1. monoclinic W$_2$Te$_2$SeS (space group P2$_1$): r2SCAN+rVV10 conventional cell volume 557.0 Å³, number of formula units Z 4
2. orthorhombic TaAlCo$_2$Cu$_2$ (space group Imm2): EAM (force field) conventional cell volume 159.9 Å³, number of formula units Z 2
3. rhombohedral Pt$_3$Au$_2$ (space group R$\bar{3}$m): r²SCAN conventional cell volume (hexagonal axes) 241.5 Å³, number of atoms in the cell 15, volume per atom 16.10 Å³
4. rhombohedral Hf$_8$CrB$_{18}$ (space group R$\bar{3}$m): r²SCAN conventional cell volume (hexagonal axes, 81 atoms) 788.1 Å³
5. fcc Ni: PBEsol conventional cell volume 41.51 Å³, number of atoms in the cell 4, volume per atom 10.38 Å³
6. orthorhombic MnSnH$_3$ (space group Cmcm): PBE+D3(BJ) conventional cell volume (Z = 4) 179.2 Å³, volume per atom 8.959 Å³
7. ZrFeCo2 (space group R-3m): r²SCAN conventional cell volume (hexagonal axes, 36 atoms) 491.8 Å³
8. monoclinic Pb$_2$Ta$_2$O$_7$ (space group C2/m): r²SCAN conventional cell volume (22 atoms) 401.1 Å³
9. monoclinic Hf$_5$Se$_3$S (space group Cm): r²SCAN conventional cell volume 371.9 Å³, number of atoms in the cell 18
10. cubic Sn$_5$C$_3$ (space group P$\bar{4}$3m): MACE-MPA-0 (machine-learned potential) conventional cell volume (Z = 1) 162.9 Å³
11. Ca2Mg2Fe6O13 (space group Pm): PBE+U conventional cell volume 283.6 Å³, number of formula units Z 1
12. spinel Sn$_3$N$_4$ (space group Fd$\bar{3}$m): HSE06+D3 conventional cell volume (56 atoms) 712.3 Å³, volume per atom 12.72 Å³
13. orthorhombic Cu$_8$In (space group Immm): PBEsol conventional cell volume (Z = 2) 223.1 Å³
14. MgLuScB6 (space group P-6m2): HSE06 conventional cell volume 92.50 Å³, number of atoms in the cell 9
15. K2HgSnTe4 (space group I-4): r²SCAN conventional cell volume 644.6 Å³, number of formula units Z 2
16. beta-Ga$_2$Se$_3$: rev-vdW-DF2 conventional cell volume 501.8 Å³, number of atoms in the cell 20
17. monoclinic Cs$_2$CaCd$_2$Te$_4$ (space group C2/m): WC conventional cell volume (18 atoms) 663.3 Å³
18. tetragonal LuThSb (space group I4/mmm): r2SCAN+rVV10 conventional cell volume 338.4 Å³, number of formula units Z 4
19. rhombohedral Hf$_2$Re$_3$Fe (space group R$\bar{3}$m): r²SCAN conventional cell volume (hexagonal axes) 296.2 Å³, number of atoms in the cell 18
20. tetragonal PdNiIn$_4$ (space group P4/mmm): MS-PBEl conventional cell volume (Z = 1) 124.1 Å³, volume per atom 20.68 Å³
21. rhombohedral Be$_2$HgZn$_2$Se$_5$ (space group R3m): r²SCAN conventional cell volume (hexagonal axes) 651.7 Å³, number of atoms in the cell 30
22. SrCa3Lu8O16 (space group Pm): r²SCAN conventional cell volume (28 atoms) 373.5 Å³
23. orthorhombic CsZn2AlTe4 (space group Ima2, no. 46): HSE06+D3 conventional cell volume (Z = 4) 1147 Å³
24. Cs2PtTeSe (space group Imm2): r2SCAN+rVV10 conventional cell volume (Z = 2) 345.2 Å³, volume per atom 34.52 Å³